Simulation summary

AgGaTe2 [I-42d] by DFT (r2SCAN) → cell volume 490.3 Å³, number of formula units Z 4
hexagonal Cs₂SrSnI₆ [#194] by DFT (r2SCAN) → cell volume (20 atoms) 1061 Å³
trigonal Na₆In₅SnSb₆ [#157] by DFT (r2SCAN) → cell volume 577.4 Å³, number of atoms in the cell 18, volume per atom 32.08 Å³
orthorhombic La₂Ir₂Ni [#71] by r²SCAN+rVV10 → cell volume 207.2 Å³, number of atoms in the cell 10
orthorhombic Pd₂AgAuZn [#63] by r²SCAN+SOC → cell volume (Z = 4) 308.7 Å³
C40 TaSi2 [P6422] by DFT-PBEsol → cell volume (9 atoms) 128.7 Å³
tetragonal Cs₄OBrI [#107] by DFT (r2SCAN) → cell volume (14 atoms) 639.5 Å³
monoclinic NaCaPd₂Si [#5] by DFT (LDA) → cell volume (Z = 4) 389.8 Å³, volume per atom 19.49 Å³
tetragonal Ti₂AgCu [#99] by PET-OMat-S (machine-learned potential) → cell volume (Z = 1) 62.99 Å³
orthorhombic CdHg₄Se₃STe [#20] by DFT (r2SCAN) → cell volume 1192 Å³, number of formula units Z 4
monoclinic Nb₃Be₂B₄ [#12] by DFT (r2SCAN) → cell volume 175.3 Å³, number of formula units Z 2
orthorhombic Cu₂ZnSiSe₂Te₂ [#42] by DFT-PBEsol → cell volume 748.0 Å³, number of formula units Z 4
orthorhombic NaIO₂F₂ [#63] by vdW-DF2 → cell volume 388.7 Å³, number of formula units Z 4, volume per atom 16.20 Å³
matlockite-type BaFBr by PET-OMAD-S+D3(BJ) (machine-learned potential) → cell volume (Z = 2) 142.5 Å³, volume per atom 23.75 Å³
cubic PdCd₃ [#221] by PET-OMat-S (machine-learned potential) → cell volume 77.31 Å³, number of formula units Z 1, volume per atom 19.33 Å³
tetragonal CsZnAs [#129] by PET-OMAD-S (machine-learned potential) → cell volume 164.1 Å³, number of formula units Z 2